Calculated properties

ordered CuGa₀.₅Al₀.₅Se₂ [I4̄, No. 82], carriers: electrons by PBEsol, with HSE06's band energies -> relative contribution of acoustic phonons to the resistivity for conduction electrons, to the nearest 5 per cent 0.00 %, n-type density-of-states effective mass from HSE06 bands 0.15 m0